First-principles data

## ilmenite-type ZnGeO3 in R-3
DFT-r2SCAN results
cell volume (hexagonal axes, Z = 6): 295.8 Å³